First-principles data

According to r2SCAN, WSi2 (Fddd) has a unit cell volume (Z = 8) of 320.5 Å³.
At the TM level, tetragonal LiIn2SbTe2 (I-4m2) shows a unit cell volume of 394.8 Å³ and a number of formula units Z of 2.